Al3As2BiGaSb (Cm)
functional: WC
conventional cell volume: 431.4 Å³
number of atoms in the cell: 16

hafnium tungsten nitride (HfWN2) (P-6m2)
functional: PET-OMat-S (machine-learned potential)
volume of the unit cell (8 atoms): 89.15 Å³
volume per atom: 11.14 Å³

intermetallic TiGa (Pnma)
functional: DFT (PBEsol)
cell volume: 122.8 Å³
number of atoms in the cell: 8
volume per atom: 15.35 Å³

sodium tantalum tungsten oxide (NaTaW3O12) (C2/c)
functional: hybrid DFT (HSE06)
cell volume V (68 atoms): 1100 Å³
volume per atom: 16.18 Å³

intermetallic Y3Ag2 (Cmmm)
functional: SOGGA
unit cell volume (10 atoms): 251.8 Å³

LiHZnP2O7 (P-1)
functional: DFT (PBE)
volume of the unit cell (Z = 2): 256.8 Å³
volume per atom: 10.70 Å³

CaCu5-type Co5Y
functional: MACE-MPA-0 (machine-learned potential)
cell volume V (Z = 1): 82.99 Å³

FO4VZr (C2/m)
functional: hybrid DFT (HSE06)
unit cell volume: 375.3 Å³
number of atoms in the cell: 28
volume per atom: 13.40 Å³

tantalum tungsten molybdenum phosphide (TaW2MoP4) (C2)
functional: optB88-vdW
unit cell volume (Z = 2): 241.3 Å³
volume per atom: 15.08 Å³

LiTaIrAl (F-43m)
functional: DFT (r2SCAN)
unit cell volume: 229.8 Å³
number of formula units Z: 4

hafnium zirconium titanium selenide (Hf2ZrTiSe8) (P-42m)
functional: DFT (LDA)
volume of the unit cell: 264.1 Å³
number of atoms in the cell: 12

calcium platinum hydride (CaPtH2) (P4/mmm)
functional: DFT (r2SCAN)
conventional cell volume: 47.92 Å³
number of atoms in the cell: 4
volume per atom: 11.98 Å³

barium phosphide (BaP10) (Cmc21)
functional: hybrid DFT (HSE06)
volume of the unit cell: 1011 Å³
number of atoms in the cell: 44

intermetallic GdPtHgMg (F-43m)
functional: PET-OMat-S (machine-learned potential)
volume of the conventional unit cell: 343.5 Å³
number of atoms in the cell: 16

indium monosulfide (R3m)
functional: PBE+D3(BJ)
volume of the unit cell (hexagonal axes): 311.4 Å³
number of formula units Z: 6

Ba7Cd2Li2O40P12 (P-1)
functional: DFT (r2SCAN)
unit cell volume (63 atoms): 896.1 Å³

lanthanum copper oxytelluride (P4/nmm)
functional: DFT (LDA)
cell volume: 152.2 Å³
number of atoms in the cell: 8

BrIK (Cm)
functional: DFT (r2SCAN)
unit cell volume (24 atoms): 1024 Å³
volume per atom: 42.65 Å³

aluminum ruthenium oxide (AlRu2O6) (P321)
functional: DFT (r2SCAN)
unit cell volume (27 atoms): 264.9 Å³

Lu3Se2Si (Immm)
functional: DFT (r2SCAN)
volume of the unit cell: 273.8 Å³
number of atoms in the cell: 12

magnesium sesquicarbide (C2/m)
functional: DFT (PBEsol)
unit-cell volume: 107.8 Å³
number of atoms in the cell: 10

molybdenum platinum telluride (MoPt2Te6) (C2/m)
functional: rev-vdW-DF2
unit cell volume: 463.6 Å³
number of formula units Z: 2

Bi5GaIn5Sb (Pmm2)
functional: PBE+D3(BJ)
conventional cell volume: 342.0 Å³
number of formula units Z: 1

FK3Te (Pm-3m)
functional: DFT (r2SCAN)
conventional cell volume (5 atoms): 145.2 Å³
volume per atom: 29.04 Å³

zinc silicate phase II
functional: DFT (PBEsol)
unit-cell volume (28 atoms): 318.4 Å³

cubic perovskite calcium stannate (Pm-3m)
functional: DFT (PBEsol)
unit cell volume: 64.75 Å³
number of atoms in the cell: 5

intermetallic Nb4CuGa (I422)
functional: DFT (PBEsol)
cell volume (12 atoms): 194.2 Å³

magnesium nickel zirconium oxide (MgNiZrO4) (P2/c)
functional: r²SCAN+U
conventional cell volume: 755.3 Å³
number of formula units Z: 10

aluminum
functional: DFT (PBEsol)
volume of the conventional unit cell (4 atoms): 64.66 Å³
volume per atom: 16.16 Å³

gallium iron tantalum oxide (GaFeTa2O8) (Cm)
functional: DFT (PBEsol)
volume of the conventional unit cell: 303.6 Å³
number of formula units Z: 2

BCd3O7P (Pna21)
functional: DFT (r2SCAN)
volume of the unit cell (48 atoms): 598.6 Å³
volume per atom: 12.47 Å³

Ra2SH2 (I4/mmm)
functional: PET-MAD-S 1.6 (machine-learned potential)
unit cell volume: 254.8 Å³
number of atoms in the cell: 10